Calculated properties

BaAu2AsSe4 in I222; r2SCAN+rVV10; mean atomic volume 28 Å³/atom
YPdAs in P-6m2; optB88-vdW; lowest ω_opt(Γ) (< 0 if imaginary) -34.67 1/cm
PaIr3B2 in P6/mmm; r2SCAN; largest local moment 1.49 μB; saturation magnetic polarisation J_s 0.00 T; Fermi-level spin polarization magnitude 0.00 %; ferromagnetic stabilization energy relative to the lowest competing magnetic order -32 meV per magnetic atom
C4H8ClLiO2 in P212121; r2SCAN+rVV10 and r2SCAN; dimensionless Fröhlich coupling strength for electrons 3.54; polaronic binding energy of a conduction electron 123 meV; polaron effective mass m*_p (electron) 4.0 m_e; mean polar LO phonon energy 33 meV
HfSiO4, interstitial Na diffusion, zircon-type, q = +1; r2SCAN (remark: this method missed its lab check); [0 0 1] migration barrier 0.17 eV
Mo2Mn4Al3C3 in C2/c; r2SCAN; density of states at the Fermi energy 0.52 per eV per atom
CoMnGaO4 in P4122; r2SCAN+U; magnetic moment 0.0 μB per atom
Zr3Ni2Pd2Sb4 in Pm; HSE06 with spin–orbit coupling; electrical conductivity per relaxation time σ/τ of the undoped material in its most conductive direction at room temperature 56 ×10¹⁸ per Ω m s; electrical conductivity per relaxation time σ/τ of the undoped material in its most conductive direction at 600 K 60 ×10¹⁸ per Ω m s; electrical conductivity per relaxation time σ/τ of the undoped material in its most conductive direction at 900 K 64 ×10¹⁸ per Ω m s; undoped electrical conductivity normalised by relaxation time τ (second principal axis, 300 K) 39 ×10¹⁸ per Ω m s; undoped electrical conductivity normalised by relaxation time τ (second principal axis, 600 K) 39 ×10¹⁸ per Ω m s; undoped electrical conductivity normalised by relaxation time τ (second principal axis, 900 K) 39 ×10¹⁸ per Ω m s
Zr2Ni9Sb in P4/mmm; r2SCAN; reflectivity for light of wavelength 450 nm 56 %; reflectivity for light of wavelength 550 nm 57 %; reflectivity for light of wavelength 633 nm 62 %; reflectivity for light of wavelength 650 nm 62 %
TiMoMn2 in Fm-3m; r2SCAN; volumetric mass density 8.12 g cm⁻³; atomization energy per atom 4.22 eV atom⁻¹; electronic density of states at the Fermi level N(E_F) 0.30 per eV per atom
Rb2NiRh3F12 in R-3m; r2SCAN+U; formation enthalpy -2.1 eV atom⁻¹
Pd2GeO6 in C2/m; r2SCAN and r2SCAN+rVV10; ε_inf 6.88; ε_ion 4.35; refr. index 2.62; double refraction 1.083; reflectance R (hν < E_g) 0.201; high-frequency polarizability α_∞ 15.9 Å³ per formula unit